DFT results

GLLB-SC run on B1 N6 O10 P7 in P1 finished: calculated difference between the direct and fundamental band gaps (GLLB-SC) = 0.22 eV